formula; space group; system; method; result; expt.
MnPdF4; P2/c, No. 13; -; r2SCAN+U; "crystallographic density D_x 4.92 g/cm³; decomposition energy ΔE_d (compound minus competing phases) 19 meV/atom"; -
Ti2MoGe6; C222, No. 21; -; DFT-r2SCAN; "crystallographic density D_x 7.48 g/cm³; decomposition energy ΔE_d (compound minus competing phases) 46 meV/atom; E_coh 4.55 eV atom⁻¹; electronic density of states at the Fermi level N(E_F) 0.28 per eV per atom"; -
TlSbTe2; R-3m; -; DFT-r2SCAN; "crystallographic density D_x 7.05 g/cm³; decomposition energy ΔE_d (compound minus competing phases) -24 meV/atom; E_coh 2.54 eV atom⁻¹"; density = 7.34 g/cm³ (X-ray density)
Ba2SbBSe5; P-1; -; r2SCAN+rVV10; "crystallographic density D_x 4.77 g/cm³; decomposition energy ΔE_d (compound minus competing phases) 27 meV/atom; E_coh 4.23 eV atom⁻¹"; -
Cs4Sc5S10; C2/m, No. 12; -; DFT-r2SCAN; "crystallographic density D_x 3.51 g/cm³; decomposition energy ΔE_d (compound minus competing phases) 24 meV/atom; E_coh 4.69 eV atom⁻¹; electronic density of states at the Fermi level N(E_F) 0.37 per eV per atom"; -
TiNiSi; F-43m, No. 216; uniaxially strained by +2.4% along [001]; DFT-PBEsol; "crystallographic density D_x 5.275 g/cm³; average nearest-neighbour interatomic distance 2.397 Å; min. Ni–1NN distance 2.397 Å; longest Ni bond length in the first coordination shell 2.397 Å; average lateral strain -0.651 %"; -
LaCuC; P42/mmc; -; DFT-r2SCAN; "crystallographic density D_x 6.56 g/cm³; decomposition energy ΔE_d (compound minus competing phases) 137 meV/atom; E_coh 5.27 eV atom⁻¹; electronic density of states at the Fermi level N(E_F) 0.34 per eV per atom"; -
Nb2BS MAX phase; -; -; DFT-r2SCAN; "crystallographic density D_x 6.68 g/cm³; decomposition energy ΔE_d (compound minus competing phases) -12 meV/atom; E_coh 6.52 eV atom⁻¹; electronic density of states at the Fermi level N(E_F) 0.32 per eV per atom"; -
Fe2O3; Cmc21; -; r2SCAN+U+rVV10; crystallographic density D_x 3.40 g/cm³; Fe2O3 (hematite, R-3c): density = 5.12 g/cm³
NaCaSb; Pnma, No. 62; -; DFT-r2SCAN; "crystallographic density D_x 3.25 g/cm³; E_coh 2.83 eV atom⁻¹"; -
CaIn7Sn; Fmm2, No. 42; -; DFT-PBEsol; "crystallographic density D_x 6.92 g/cm³; electronic density of states at the Fermi level N(E_F) 0.50 per eV per atom"; -
AcBiO3; P4/nmm, No. 129; -; r2SCAN+rVV10; "crystallographic density D_x 9.16 g/cm³; decomposition energy ΔE_d (compound minus competing phases) 74 meV/atom; E_coh 5.47 eV atom⁻¹"; -
NaMg4As3; R-3m; -; DFT-PBE; "crystallographic density D_x 3.02 g/cm³; decomposition energy ΔE_d (compound minus competing phases) 17 meV/atom; E_coh 2.62 eV atom⁻¹"; -
Os3Ge7; Im-3m; -; DFT-PBE; "crystallographic density D_x 10.52 g/cm³; decomposition energy ΔE_d (compound minus competing phases) 34 meV/atom; E_coh 5.16 eV atom⁻¹; electronic density of states at the Fermi level N(E_F) 0.48 per eV per atom"; -
Mg2GeSiP4; Pc; -; DFT-r2SCAN; "crystallographic density D_x 2.63 g/cm³; decomposition energy ΔE_d (compound minus competing phases) 3 meV/atom; E_coh 3.65 eV atom⁻¹"; -
NaClF4; C2/m, No. 12; -; DFT-r2SCAN; "crystallographic density D_x 2.67 g/cm³; E_coh 2.46 eV atom⁻¹"; -
Nb2MoCN2; P3m1, No. 156; -; DFT-PBEsol; "crystallographic density D_x 8.466 g/cm³; average nearest-neighbour interatomic distance 2.187 Å; cell length a 2.923 Å; lattice parameter c 8.532 Å; ⟨d⟩ from the Mo site to its 6 NNs 2.170 Å"; -
TaVB4; P6/mmm; -; DFT-PBE; "crystallographic density D_x 8.91 g/cm³; decomposition energy ΔE_d (compound minus competing phases) 1 meV/atom; E_coh 7.12 eV atom⁻¹; electronic density of states at the Fermi level N(E_F) 0.40 per eV per atom"; -
Li5Cr2RuO8; C2, No. 5; -; DFT-r2SCAN; "crystallographic density D_x 4.48 g/cm³; decomposition energy ΔE_d (compound minus competing phases) 37 meV/atom; E_coh 4.84 eV atom⁻¹"; -
RbClF4; P4/m, No. 83; -; DFT-r2SCAN; "crystallographic density D_x 2.78 g/cm³; decomposition energy ΔE_d (compound minus competing phases) 32 meV/atom; E_coh 2.44 eV atom⁻¹"; -
ScTc2; Fd-3m; -; DFT-r2SCAN; "crystallographic density D_x 7.92 g/cm³; decomposition energy ΔE_d (compound minus competing phases) 36 meV/atom; electronic density of states at the Fermi level N(E_F) 0.92 per eV per atom"; -
BiTe2; P-3m1, No. 164; -; DFT-r2SCAN; "crystallographic density D_x 7.57 g/cm³; decomposition energy ΔE_d (compound minus competing phases) 142 meV/atom; E_coh 2.36 eV atom⁻¹; electronic density of states at the Fermi level N(E_F) 0.74 per eV per atom"; -
Cs2Na3InTe4; C222; -; DFT-PBE; "crystallographic density D_x 3.93 g/cm³; decomposition energy ΔE_d (compound minus competing phases) -10 meV/atom; E_coh 2.58 eV atom⁻¹"; -
GaAl2P2Sb; Cm, No. 8; -; DFT-PBEsol; "crystallographic density D_x 3.712 g/cm³; average nearest-neighbour interatomic distance 2.409 Å; cell length a 13.32 Å; lattice constant b 4.017 Å; lattice parameter c 5.680 Å; conventional unit-cell parameter β 115.2 degrees"; -